Simulation summary

Co6AlGe (space group P4/mmm) | r2SCAN | CIE L* 77 | CIE a* 3 | colour coordinate b* -3 | CIELAB chroma 4
Mg3BeS4 (space group R3m) | HSE06 | BTE-calculated κ_latt in the direction of easiest heat flow at room temperature (DFT-HSE06) 2.49 W/(m K)